First-principles data

cuprokalininite (copper thiochromite) | r²SCAN | (V_xx − V_yy)/V_zz at the S site: 0.00 | size of the S NMR quadrupolar coupling C_Q: 1.72 MHz | frequency of the uppermost S NQR line: 0.862 MHz
Re₃Cu₄CaSr₈O₂₄ (Pm3̄m) | r²SCAN+U | (V_xx − V_yy)/V_zz at the Re site: 0.00 | size of the Re NMR quadrupolar coupling C_Q: 1013 MHz | frequency of the uppermost Re NQR line: 304 MHz
La2TaPt4Ge3 (P-4m2) | r²SCAN | (V_xx − V_yy)/V_zz at the La site: 0.99 | size of the La NMR quadrupolar coupling C_Q: 18.6 MHz | frequency of the uppermost La NQR line: 3.56 MHz
NaLiMoCl6 (P-31c) | r²SCAN+U | (V_xx − V_yy)/V_zz at the Mo site: 0.00 | size of the Mo NMR quadrupolar coupling C_Q: 8.30 MHz | frequency of the uppermost Mo NQR line: 2.49 MHz | electric field gradient (EFG) V_zz at chlorine nuclei: 12.1 ×10²¹ V/m² | (V_xx − V_yy)/V_zz at the Cl site: 0.38 | size of the Cl NMR quadrupolar coupling C_Q: 23.9 MHz
PtPdRhMo (P4mm) | r²SCAN | (V_xx − V_yy)/V_zz at the Mo site: 0.00 | electric field gradient (EFG) V_zz at rhodium nuclei: 3.47 ×10²¹ V/m² | (V_xx − V_yy)/V_zz at the Rh site: 0.00
HfNiIr (Cmcm) | r²SCAN | (V_xx − V_yy)/V_zz at the Hf site: 0.86 | electric field gradient (EFG) V_zz at nickel nuclei: -1.32 ×10²¹ V/m² | (V_xx − V_yy)/V_zz at the Ni site: 0.81
AuSc₆Sb₂ (P6̄2m) | r²SCAN | (V_xx − V_yy)/V_zz at the Sb site: 0.00
CuTi2Te4 (Fd-3m) | r²SCAN+rVV10 | (V_xx − V_yy)/V_zz at the Te site: 0.00